First-principles data

Compound; Space group; Theory; Screening wavenumber [Å⁻¹]
Bi2S3; Pnma; a fit to the RPA's screening (on r2SCAN's bands); 1.26